Crystal; Method; Remark; Result
P63/mmc Ti2AlN(0001) on P4/mmm Sr2Nb5O9(001); r²SCAN+rVV10; -; "work of separation 2.30 J/m^2; minimum atom–atom distance between film and substrate 2.08 angstrom; contact potential difference V_CPD 1.92 eV"
GST124(0001)/hexagonal boron nitride (0001); r²SCAN+rVV10; -; "work of separation 0.280 J/m^2; minimum atom–atom distance between film and substrate 3.82 angstrom; potential step due to the interface dipole 0.262 eV"
zirconium carbide (001) (rock salt structure)/lead(001) interface; r²SCAN+rVV10; -; "work of separation 1.10 J/m^2; work of adhesion (limited to the metal's work of cohesion) 0.933 J/m^2; equilibrium wetting angle θeq 0 deg; separation between the metal and substrate slabs 2.44 angstrom"
P63/mmc Ru(0001) on R-3m Ba2NF(0001); r²SCAN+rVV10; this method failed a lab check: work of separation; work of separation 1.04 J/m^2
iridium oxide (101) (rutile structure)/ruthenium(0001) interface; r²SCAN+rVV10; this method failed its lab check; "work of separation 3.44 J/m^2; work of adhesion (limited to the metal's work of cohesion) 3.44 J/m^2; equilibrium wetting angle θeq 87 deg"
LiPb(01-12)/zinc selenide (110); r²SCAN+rVV10; this method failed a lab check: work of separation; work of separation 0.471 J/m^2
zinc selenide (110)/copper indium sulfide (101), lattice match 2; r²SCAN+rVV10; -; "work of separation 0.357 J/m^2; minimum atom–atom distance between film and substrate 2.34 angstrom; potential step due to the interface dipole -0.0251 eV"
strontium chloride (111)/rhombohedral alumina(0001); r²SCAN+rVV10; -; "work of separation 0.765 J/m^2; minimum atom–atom distance between film and substrate 2.33 angstrom; potential step due to the interface dipole -0.557 eV"
sodium(100)/rhodium(100); r²SCAN+rVV10; -; "work of separation 1.95 J/m^2; minimum atom–atom distance between film and substrate 2.84 angstrom; contact potential difference V_CPD -2.48 eV"
Pnma SnSe(100) on I-42d CuBSe2(110); r²SCAN+rVV10; -; "work of separation 0.29 J/m^2; minimum atom–atom distance between film and substrate 3.13 angstrom; potential step due to the interface dipole 0.03 eV"
titanium(III) oxide (0001)/cubic cadmium selenide (110), lattice match 2; r²SCAN+rVV10; this method failed a lab check: work of separation; work of separation 1.33 J/m^2
Sc4C3(100)/calcium tungstate (001); r²SCAN+rVV10; -; "work of separation 1.50 J/m^2; minimum atom–atom distance between film and substrate 2.05 angstrom; potential step due to the interface dipole -0.202 eV"
calcium scandate (001)/lanthanum phosphide (100); r²SCAN+rVV10; -; "work of separation 0.944 J/m^2; minimum atom–atom distance between film and substrate 2.56 angstrom; potential step due to the interface dipole -0.119 eV"
titanium dioxide (112) (I4_1/amd)/calcium tungstate (001); r²SCAN+rVV10; -; "work of separation 1.60 J/m^2; minimum atom–atom distance between film and substrate 2.15 angstrom; potential step due to the interface dipole 0.968 eV"
silicon carbide (100) (F-43m)/Cu2CdSnTe4(001); r²SCAN+rVV10; -; "work of separation 2.39 J/m^2; minimum atom–atom distance between film and substrate 2.08 angstrom; potential step due to the interface dipole 1.24 eV"
Fm-3m BaF2(110) on R-3m CuGaO2(01-12); r²SCAN+rVV10; -; "work of separation 0.815 J/m^2; minimum atom–atom distance between film and substrate 1.93 angstrom; potential step due to the interface dipole -1.11 eV"